DFT results

rock-salt ZrN (Fm-3m, no. 225) by LAK => unit cell volume (Z = 4) 98.89 Å³
Ba2Mn2As2N (C2/m, no. 12) by MACE-MPA-0 (machine-learned potential) => unit cell volume (14 atoms) 304.2 Å³
V5CoIr4 (P4/mmm, no. 123) by r2SCAN meta-GGA => cell volume 133.8 Å³, number of formula units Z 1
Ta5NbCN2 (P3m1, no. 156) by SCAN => cell volume (Z = 1) 120.8 Å³